Calculated properties

K$_2$MnF$_2$Cl$_4$ [I4/mmm, No. 139] by WC (remark: doubtful) → harmonic mean of the directional hole effective masses 1.254 m_e
LaAg$_2$Au$_2$ [I4/mmm, No. 139] by r2SCAN (remark: metallic, and in good metals electrons carry most of the heat) → bulk-to-shear modulus ratio 4.20, longitudinal sound velocity 3.26 km s⁻¹, v$_t$ 1.39 km s⁻¹, average elastic wave velocity v$_m$ 1.57 km s⁻¹, Debye characteristic temperature 166 K, minimum lattice thermal conductivity κ$_{min}$ 0.43 W/m·K